Computed values

| formula | symmetry | system | method | remark | result |
|---|---|---|---|---|---|
| (010) BeAl₂SiN₄ surface | Pc, no. 7 | - | r2SCAN+rVV10 | - | valence band maximum below the vacuum level 5.8 eV |
| Na₄ZnPd₃O₈ | C2/m, no. 12 | - | r2SCAN+SOC | - | hole-band spin splitting 0.00 meV; valence-band spin-splitting coefficient α 0.00 eV Å; SOC-induced conduction-band spin splitting 0.00 meV; coefficient α of the linear-in-k spin splitting in the conduction band 0.00 eV Å |
| orthorhombic Pt₂Ge₃(100)/hexagonal CdS(101̄0) | - | - | r2SCAN+rVV10 | - | shortest film–substrate distance 2.36 angstrom |
| CaGa₂TeO₆ | C2/c, no. 15 | - | r2SCAN | has imaginary modes | high-frequency dielectric constant 3.86; refractive index 1.96; birefringence magnitude 0.135; sub-gap reflectivity R 0.106; clamped-ion polarisability 15.7 Å³ per formula unit; highest infrared-active longitudinal optical mode frequency 797 cm^-1 |
| Tl₃Y₂SbS₆ | C2/m, no. 12 | - | r2SCAN+rVV10 | - | m_e* (5° from [101̄]) 0.15 m₀; electron effective mass along [101] 0.41 m₀; electron effective mass along b 0.48 m₀ |
| AlN | P4₂/mnm, no. 136 | Mg replacing Al | r2SCAN with HSE06 band edges | further charges may be stable | ZPL energy for electron capture by the 0 charge state 4.08 eV; lattice reorganization energy λ (e⁻ capture, initial q = 0) 0.72 eV; mean phonon energy E_ph for capture of an electron by the 0 charge state 76 meV; S (Huang–Rhys, lower bound) for e⁻ capture at q = 0 9.5; classical electron capture barrier for charge state 0 3.92 eV; E_em (radiative e⁻ capture, initial charge 0) 3.36 eV |
| Si4Se7S | P3m1 | - | r2SCAN+D3(BJ) | - | hole effective mass m_h* harmonically averaged over directions 0.400 m₀; frequency of the highest optical mode at Γ in the computed cell 487.7 cm^-1; SiS₂–SiSe₂ mixing energy (P3̄m1 endmembers as reference) 7.333 meV/atom |
| Ga₂Si₂O₇ | P2₁/c, no. 14 | - | r2SCAN | - | K_0 130 GPa |
| LuFe₄As₂ | P4₂/mnm, no. 136 | - | r2SCAN | - | cell volume per atom 15 Å3/atom |
| ZnRh₃O₆ | Cmmm, no. 65 | - | r2SCAN | - | optical absorption per unit volume of a small spherical particle in water between 400 and 700 nm 12 μm²/μm³; optical absorption per unit volume of a small spherical particle in water between 700 and 1350 nm 13 μm²/μm³ |
| CuVO3 | Im-3 | (211) surface, ending in O over O and Cu2V2O2 | r2SCAN | - | work function 5.2 eV |
| Nd2ScCrO6 | P21/c | - | r2SCAN+U | - | ΔE_f -3.5 eV per atom |